PET-OMAD-S (machine-learned potential) gives In5AlP4Sb2 [Cm] (remark: without LO-TO splitting) an ω_max(Γ) of 405 1/cm.